MnNaO₆Si₂ pyroxene, at 300 K by r²SCAN+U -> κL ∥ a (within one 100 nm grain) 4.8 W m⁻¹ K⁻¹, grain-interior phonon thermal conductivity parallel to b at 100 nm grain size 4.8 W m⁻¹ K⁻¹, c-axis κph within one 100 nm crystallite 7.5 W m⁻¹ K⁻¹
MoN₃Sr (space group P1, no. 1), at 300 K by r2SCAN -> κL ∥ a (within one 100 nm grain) 4.7 W m⁻¹ K⁻¹, grain-interior phonon thermal conductivity parallel to b at 100 nm grain size 2.9 W m⁻¹ K⁻¹, c-axis κph within one 100 nm crystallite 2.8 W m⁻¹ K⁻¹